DFT results

Task: estimate the PBEsol+DMFT result for V4W3 (I4/mmm) (+3.6% shear strain between [110] and [001]).
Answer: electronic specific heat coefficient Cel/T 19.320 mJ/(mol K²)